First-principles data

RhPd3O6 in Cmmm | r2SCAN | Pd 4d partial density of states at the Fermi level per eV per Pd atom 0.28 | Rh 4d partial density of states at the Fermi level per eV per Rh atom 0.87 | O 2p partial density of states at the Fermi level per eV per O atom 0.15
AuPdTi in I4mm, -0.5% biaxial strain parallel to (110) | HSE06 | lowest q = 0 optical phonon frequency ν_opt (minus sign if imaginary) 134.6 cm-1
Ba3Pd8Bi in R3m | r2SCAN | electronic density of states N(EF) with SO coupling 0.53 per eV per atom
NbNi6Al in P4/mmm | r2SCAN | plasma energy ħω_p along a 2.3 eV | ωp (E ∥ c) 2.0 eV
V2NbSrO8 in P-3m1 | r2SCAN+U | absorption cross section per unit volume of a small sphere in water from 400 to 700 nm 1.5 μm²/μm³ | absorption cross section per unit volume of a small sphere in water from 700 to 1350 nm 11 μm²/μm³
Na4TeO5 in P-1, holes | HSE06 with spin–orbit coupling (remark: The holes are so heavy that they may hop rather than move in bands, which the calculation assumes) | Seebeck coefficient (1e+18 cm⁻³ doping, 600 K) 858 μV K⁻¹ | Seebeck coefficient (1e+19 cm⁻³ doping, 600 K) 660 μV K⁻¹ | Seebeck coefficient (1e+20 cm⁻³ doping, 600 K) 462 μV K⁻¹ | Seebeck coefficient (1e+21 cm⁻³ doping, 600 K) 263 μV K⁻¹
MnWB in P4/mbm, on the lattice of MoWB | HSE06 | net magnetic moment μ 1.3 μB/atom
stannite-type SnZnAg2S4 | r2SCAN | C11 72.1 GPa | C12 55.4 GPa | C13 54.3 GPa | C33 87.1 GPa | C44 23.0 GPa | C66 31.2 GPa
SnIn2Pt3Y3 in Amm2 | r2SCAN | principal component of the electric field gradient at the indium site -5.59 ×10²¹ V/m² | In-site field-gradient asymmetry parameter 0.33 | In quadrupolar coupling magnitude 104 MHz | highest ν_NQR(In) 17.2 MHz | principal component of the electric field gradient at the tin site -8.27 ×10²¹ V/m² | Sn-site field-gradient asymmetry parameter 0.30
Au4Ca2SrBa in R-3m | r2SCAN | interband ε2 at 3 eV 6.2 | interband ε2 at 5 eV 5.3
Al4GaSb5 in Imm2 | r2SCAN+rVV10 | rms vibrational amplitude of gallium along a single axis at T = 298 K 0.107 Å | rms vibrational amplitude of aluminum along a single axis at T = 298 K 0.105 Å | rms vibrational amplitude of antimony along a single axis at T = 298 K 0.098 Å
amorphous Hf0.7Ga0.3O1.35N0.34 on 4H-SiC | r2SCAN with hybrid band edges (remark: a learned potential made the glass) | valence band step from Hf0.7Ga0.3O1.35N0.34 to 4H-SiC 1.193 eV
BaCo2Ge in P63/mmc | PBEsol | net magnetic moment μ 0.6 μB/atom
Hf2RuPdBi2 in I-42d, Ru vacancy | r2SCAN with HSE06 band edges | charge-state transition level (1+/2+) referenced to the VBM 0.54 eV | charge-state transition level (1+/2+) under the CBM 0.02 eV | charge-state transition level (0/1+) referenced to the VBM 0.55 eV | charge-state transition level (0/1+) under the CBM 0.00 eV
CsN2H5S2O6 in P212121 | HSE06 | theoretical bandgap energy 7.1 eV
Ce4O4Br3Cl in Amm2 | r2SCAN+rVV10 | effective mass of electrons 2.00 mₑ